| Formula | Symmetry | Functional | Result |
|---|---|---|---|
| ThAg2Bi2 | P-3m1 | r2SCAN meta-GGA | unit cell volume 143.7 Å³; number of atoms in the cell 5 |
| TaZrB4 | P6/mmm | r2SCAN meta-GGA | unit cell volume (Z = 1) 57.90 Å³ |
| GeHf3O8 | Cmmm | GGA-PBEsol | unit cell volume 278.6 Å³; number of atoms in the cell 24; volume per atom 11.61 Å³ |
| ordered Sr3As1.5P0.5 | P2_1/c | r2SCAN+rVV10 | unit cell volume 684.4 Å³; number of atoms in the cell 20 |
| In2TlKC2 | P-6m2 | GGA-PBEsol | unit cell volume 127.1 Å³; number of atoms in the cell 6; volume per atom 21.19 Å³ |
| Sr8Pt2PdAu | P-1 | MACE-MPA-0 (machine-learned potential) | unit cell volume 490.2 Å³; number of atoms in the cell 12 |
| Zn2PtHf | Fm-3m | optB86b-vdW | unit cell volume (16 atoms) 246.6 Å³ |
| Bi2Te2Se | R-3m | HSE06+D3 | unit cell volume (hexagonal axes, Z = 3) 458.1 Å³ |
| Ga4Ca2Sr | Immm | HSE06 hybrid DFT | unit cell volume (Z = 2) 373.0 Å³; volume per atom 26.64 Å³ |
| Cd3ZnTe2Se2 | Cmm2 | PET-OMat-S (machine-learned potential) | unit cell volume 501.0 Å³; number of formula units Z 2; volume per atom 31.32 Å³ |
| CuLi3Cl4 | R3m | HSE06 hybrid DFT | unit cell volume (hexagonal axes) 490.8 Å³; number of atoms in the cell 24 |
| Nb2LiNaO6 | R3 | GGA-PBEsol | unit cell volume (hexagonal axes) 341.8 Å³; number of formula units Z 3 |
| BiGa2Sb | P4mm | GGA-PBEsol | unit cell volume (4 atoms) 99.05 Å³ |
| Be4SrBaAs4 | Cmmm | r2SCAN meta-GGA | unit cell volume 383.6 Å³; number of atoms in the cell 20 |
| Ir2CoScB2 | Cccm | r2SCAN meta-GGA | unit cell volume (24 atoms) 288.4 Å³ |
| MnLi2F6 | P4_2/mnm | GGA-PBE | unit cell volume (Z = 2) 193.6 Å³ |